Calculated properties

crystal, symmetry, case, functional, remark, result
spinel CuInSnS₄, Imma, 300 K, r2SCAN, -, cutoff frequency for 50% of the phonon heat transport in 100 nm grains 50 cm-1; cutoff frequency for 90% of the phonon heat transport in 100 nm grains 141 cm-1
RuPS, P2₁/c, 600 K, r2SCAN, -, phonon frequency at which cumulative κ_lat reaches 50% of the total 113 cm-1; phonon frequency at which cumulative κ_lat reaches 90% of the total 223 cm-1
GaN channel with an Al₂Sn₂O₇ dielectric, -, -, r2SCAN, a learned potential made the glass, density of the insulating layer 4.81 g/cm^3; optical dielectric constant of the insulator 3.38
MnHfSe₃, Ama2, -, r2SCAN+rVV10, -, EFG Vzz (Mn) 1.87 ×10²¹ V/m²; EFG asymmetry (Mn) 0.29; magnitude of the Mn quadrupole coupling constant 14.9 MHz; highest NQR transition frequency for Mn 4.40 MHz; EFG Vzz (Hf) 4.61 ×10²¹ V/m²; EFG asymmetry (Hf) 0.16
CuSn, Cmcm, -, r2SCAN, -, calculated energy gap 0.00 eV
Li₃Au₅, Cmmm, -, r2SCAN, -, Au 5d contribution to N(EF) in states per eV per Au atom 0.073
Cs₂Pb₃F₈, C2/m, -, r2SCAN, -, EFG Vzz (Cs) -3.84 ×10²¹ V/m²; EFG asymmetry (Cs) 0.31; magnitude of the Cs quadrupole coupling constant 0.318 MHz; highest NQR transition frequency for Cs 0.068 MHz
Cu2TiSb, P4/mmm, -, r2SCAN, -, "Sb 5p orbital occupancy per atom 3.8; antimony 5p band centre (filled states only, Fermi level at zero) -4.58 eV"
TiNbAlN, P6̄m2, "(112̄0) facet, 6.0 Å thick film", r2SCAN+SOC, -, surface energy γ 2.30 J m-2
Ti₅Mn₄Ag, P4/mmm, -, r2SCAN, -, calculated energy gap 0.00 eV
InCrTeO₆, P3̄1c, 300 K, r2SCAN+U, -, lattice thermal conductivity (kL) 17 W/(m·K); isotope-pure lattice thermal conductivity (LTC) 18 W/(m·K); lattice contribution to the thermal conductivity with 100 nm grains 8.9 W/(m·K); lattice heat diffusivity 6.7 mm²/s; CV/V 2.60 MJ/(m³ K); heat-capacity-weighted anharmonic phonon linewidth as a percentage of frequency 0.76
Sm3TaO7, C2221, -, r2SCAN, -, E_form -3.65 eV atom⁻¹